Calculated properties

Task: estimate the MACE-MPA-0 (machine-learned potential) result for CaGa4O7 (C2/c) (+1.6% uniaxial strain along [100]).
Answer: energy relative to the unstrained cell 0.985 meV/atom and uniaxial stress, positive in tension 1.422 GPa

Task: estimate the MACE-MPA-0 (machine-learned potential) result for tetragonal MnIr2Al3 (P4/mmm, #123) (-2.4% (110) biaxial strain).
Answer: energy relative to the unstrained cell 19.26 meV/atom and mean in-plane stress, positive in tension -10.62 GPa

Task: estimate the MEAM (force field) result for hexagonal Co3Ni (P63/mmc, #194) (-1.6% uniaxial strain parallel to [1-100]).
Answer: energy relative to the unstrained cell 2.472 meV/atom and uniaxial stress, positive in tension -4.519 GPa

Task: estimate the PET-OMat-S (machine-learned potential) result for tetragonal LaNiRhSn2 (P4/nmm, #129) (-4.5% (001) biaxial strain, out-of-plane dimension fixed).
Answer: energy relative to the unstrained cell 64.13 meV/atom and mean in-plane stress, positive in tension -12.03 GPa